| Formula | Symmetry | Method | Result |
|---|---|---|---|
| orthorhombic V2InO5 | Cmcm | r2SCAN+U | Js 0.36 T; spin polarization P at the Fermi energy 100 % |
| monoclinic Ni3Y4C5 | C2/m | r²SCAN | formation enthalpy -0.4 eV/atom |